Computed values

We ran EV93 on the (100) face of KCeSe4 (No. 125) (6.3 Å film) and found that its net spin moment is 0.2 μB/atom.
When TlGd(CO3)2 (No. 15) is calculated with r2SCAN, the net spin moment is 0.0 μB/atom.
When chalcopyrite BeSnAs2 is calculated with optB86b-vdW, the net spin moment is 0.0 μB/atom.
When TiW2Ni (No. 129) is calculated with r2SCAN, the net spin moment is 0.0 μB/atom.